Calculated properties

Sr5Te4S (I4/mmm), electrons by HSE06+SOC => Seebeck coefficient α for a doping density of 1e+18/cm³ at 900 K -620 μV/K, Seebeck coefficient α for a doping density of 1e+19/cm³ at 900 K -422 μV/K, Seebeck coefficient α for a doping density of 1e+20/cm³ at 900 K -231 μV/K, Seebeck coefficient α for a doping density of 1e+21/cm³ at 900 K -76 μV/K